Formula  Space group  Case  Theory  Remark  Result  measured
BiInO₃ (bismuth indate)  Pna2₁  -  r2SCAN meta-GGA  -  bulk modulus 105 GPa  -
Hf₂ZrNb  P4/mmm  -  r2SCAN meta-GGA  -  plasma frequency 4.74 eV; rms Fermi velocity 3.63 ×10⁵ m/s; resistivity times mean free path 8.47 ×10⁻¹⁶ Ω m²; lowest plasma frequency 4.28 eV; highest plasma frequency 4.96 eV; resistivity times mean free path along best axis 7.72 ×10⁻¹⁶ Ω m²  -
ordered Zr₀.₅Ti₀.₅Sb₀.₅P₀.₅  P3̄m1  -  r2SCAN meta-GGA  -  nearest neighbours (Ti–P) 2.49 Å; nearest neighbours (Zr–P) 2.58 Å; nearest neighbours (Ti–Sb) 2.82 Å  -
Ti2Mn3Fe  R-3m  -  r2SCAN meta-GGA  -  field gradient Vzz (Ti) -0.80 ×10²¹ V/m²; field gradient's asymmetry (Ti) 0.00; quadrupole coupling size (Ti) 4.79 MHz; highest NQR line (Ti) 1.03 MHz; field gradient Vzz (Mn) -3.22 ×10²¹ V/m²; field gradient's asymmetry (Mn) 0.12  -
Mg₃Au₄  I4/mmm  -  r2SCAN meta-GGA  -  mean interband ε2 from 800 to 2500 nm 40  -
MgTcCl₆  C2/m  -  r2SCAN+rVV10  -  hole mass (at 5° from [101]) 1.2 m_e; hole mass (at 4° from [10−1]) 1.3 m_e  -
RbPrHP₃O₁₀  P1̄  -  r2SCAN meta-GGA  -  electron density of states mass 0.55 m_e; effective density of conduction states at 300 K 1e+19 per cm³; distance to the next conduction band 0.31 eV; hole mass 8.3 m_e; hole density of states mass 6.5 m_e; effective density of valence states at 300 K 4.1e+20 per cm³  -
Y₂GaSn  P2₁/m  -  r2SCAN meta-GGA  -  elastic constant (C44) 69.4 GPa; elastic constant (C55) 47.3 GPa; elastic constant (C66) 41.5 GPa; elastic constant (C15) -12.3 GPa; elastic constant (C25) 8.1 GPa; elastic constant (C35) 0.0 GPa  -
Ba₄Pd  P2/m  -  r2SCAN+rVV10  -  net magnetic moment 0.06 μB/atom  -
La–O glass (40 at.% La and 60 at.% O)  -  missing lanthanum atom (V_La)  HSE06 hybrid DFT  this method failed its lab check; a learned potential made the glass  standard deviation over sites of the transition level above valence band (-1/-2) 0.12 eV; standard deviation over sites of the transition level above valence band (-2/-3) 0.15 eV; standard deviation over sites of the transition level above valence band (-1/-3) 0.13 eV  -
InMnGaF₆  P312  neutral lithium interstitial (Liᵢ), 27-atom simulation cell  Hartree-Fock  -  net spin moment of the cell 14 μB; largest spin moment on one atom 4.577 μB  -
Ta₂NiS₆  C2/m  -  r2SCAN+rVV10  -  mean Bader charge (Ni) 0.51 e; mean Bader charge (Ta) 2.10 e; mean Bader charge (S) -0.79 e  -
Ba2Au2Sn  Immm  (010) surface, 9.6 Å film  BEEF-vdW  doubtful: it includes the strain energy of another functional's geometry  surface energy 0.43 J/m2  -
SrBi₂O₄  C2/m  -  r2SCAN+rVV10  -  volume 17.8 Å³/atom  -
I4̄2d ZnSiAs₂ (100)/Fd3̄m Ge (100) interface, coincidence cell 3  -  -  r2SCAN+rVV10  -  work of separation 1.37 J/m²; shortest distance across 2.46 Å; interface dipole 0.36 eV  -
FeNb₂O₆ (ferrous niobate)  P4₂/mnm  -  HSE06 hybrid DFT  -  calculated band gap 1.83 eV  FeNb2O6 (columbite, Pbcn): optical gap 2.08 eV (Fe2+ to Nb5+ charge-transfer transition)
Pd₅Pt  P6̄2m  in the Pd₅Ni lattice  r2SCAN meta-GGA  -  calculated band gap 0.00 eV  -
Y2Te2O7  P2/c  -  DD-RSH-CAM with spin-orbit coupling  -  calculated band gap 4.09 eV  -
ReN₂H  R3m  -  r2SCAN+rVV10  -  net magnetic moment 0.00 μB/atom  -
ordered Rb₀.₅Na₀.₅MgAs  P4mm  -  PBE0  -  elastic constant C33 23.04 GPa; elastic constant C44 9.38 GPa; Poisson's ratio (Hill average) 0.228; longitudinal speed of sound in a polycrystal 3.683 km/s; transverse speed of sound in a polycrystal 2.186 km/s; elastic Debye temperature 239.8 K  -
UCmO₄  R3̄m  -  r2SCAN+U  -  largest spin moment within a sphere 6.45 μB  -
Hg3Cd2Te5  C2  -  r2SCAN+rVV10  -  formation energy -0.30 eV/atom  -
TiW₂Rh₉  P4/mmm  -  r2SCAN meta-GGA  -  volume 14.1 Å³/atom  -
ordered Sn₀.₅Ge₀.₅Se₀.₅Te₀.₅  Pm  -  r2SCAN+rVV10  -  lattice constant a 4.724 Å; lattice constant b 4.103 Å; lattice constant c 11.54 Å; density 5.910 g/cm³; mean distance to the nearest neighbour 2.701 Å; β of the conventional cell 90.55 °  -
La₃PAs₂  Immm  (001) slab, 12.9 Å thick layer  DFT (PBEsol)  -  density of states within about 0.2 eV of the Fermi level 0.252 states/eV per atom  -
AgZn₂InS₄  I4̄2m  -  r2SCAN meta-GGA  -  electronic permittivity by r2SCAN 6.00  -
Y₂O₂Te (yttrium oxytelluride)  I4/mmm  tellurium-site fluorine (F_Te)  HSE06 hybrid DFT  -  transition level above valence band (+1/0) 1.60 eV; transition level below conduction band (+1/0) 0.05 eV  -
MgCoCrS4  Imma  -  r2SCAN meta-GGA  -  elastic constant (C11) 163 GPa; elastic constant (C12) 48.7 GPa; elastic constant (C13) 75.2 GPa; elastic constant (C22) 156 GPa; elastic constant (C23) 80.5 GPa; elastic constant (C33) 129 GPa  -
La₆Sb₄O₁₂Te₃  Fd3̄m  -  r2SCAN meta-GGA  -  volume 19.4 Å³/atom  -
ZnGa₅Sn  P4/mmm  -  r2SCAN meta-GGA  -  reflectance (450 nm) 86 %; reflectance (550 nm) 87 %; reflectance (633 nm) 89 %; reflectance (650 nm) 89 %  -
La₂Se₃ (lanthanum sesquiselenide)  R3̄c  -  r2SCAN meta-GGA  -  lattice constant a 7.641 Å; lattice constant c 19.98 Å; density 5.075 g/cm³; mean distance to the nearest neighbour 2.985 Å  La2Se3 (cubic, I-43d): density 6.15 g/cm³ (theoretical density)
BaHSCl  P6₃mc  -  r2SCAN meta-GGA  -  lowest optical phonon at the zone centre (negative if imaginary) 44.73 cm⁻¹; mean electronic relative permittivity 3.104; long-wavelength refractive index (mean over directions) 1.762; birefringence (extraordinary less ordinary index) -0.071  -